First-principles data

According to HSE06, F incorporated on the S sublattice in Ba4SeS3 (space group #65) (on the 4e position, fractional coordinates 0.25, 0.25, 0) (remark: further charges may be stable) has a transition level above valence band (+1/0) of 2.96 eV and a transition level below conduction band (+1/0) of 0.04 eV.